Q: What does DFT (LDA) give for molybdenum oxide dichloride in C2/m?
A: The ΔE_f is -1.63 eV per atom.
Measurements on it find a formation enthalpy of -126 kcal/mol (298 K).

Q: What does DFT (r2SCAN) give for a-Zr0.9Hf0.1O2 in contact with 3C-SiC (remark: a learned potential made the glass; this method failed its lab check)?
A: The insulator density is 5.627 g/cm3 and the high-frequency dielectric constant of the insulator is 4.476.

Q: What does r²SCAN with HSE06 band edges give for substitutional Na on the K site in K2MgH4 in I4/mmm (in equilibrium with the host's decomposition products)?
A: The E_form (E_F at midgap) is 0.35 eV.

Task: estimate the r²SCAN+U result for juangodoyite Na2Cu(CO3)2.
Answer: EFG tensor eigenvalue V_zz for Na 0.65 ×10²¹ V/m², η_Q(Na) 0.69, magnitude of C_Q(Na) 1.63 MHz, highest pure quadrupole resonance frequency of sodium 0.875 MHz, EFG tensor eigenvalue V_zz for Cu -8.61 ×10²¹ V/m² and η_Q(Cu) 0.18

Task: estimate the DFT (r2SCAN) result for Pd2Cu2Ag3 in Cmmm.
Answer: calculated energy band gap 0.00 eV

Task: estimate the r²SCAN shifted to the HSE06 gap result for Na2HgS2 in Pbca.
Answer: refractive index extrapolated to infinite wavelength 2.08, optical dielectric constant 4.35, RI at 589 nm 2.18, Δn (long-wavelength limit) 0.379, optical birefringence at 589 nm 0.438 and reciprocal dispersive power 15

Task: estimate the r²SCAN+rVV10 result for GdThAs2 in R-3m.
Answer: magnitude of C_Q(Th) 175 MHz, highest pure quadrupole resonance frequency of thorium 52.5 MHz, EFG tensor eigenvalue V_zz for As 0.38 ×10²¹ V/m², η_Q(As) 0.03, magnitude of C_Q(As) 2.87 MHz and highest pure quadrupole resonance frequency of arsenic 1.43 MHz

Q: What does DFT (r2SCAN) give for Ti3Mo2Si3 in Amm2?
A: The mean formation energy of a set of vacancies is 2.32 eV.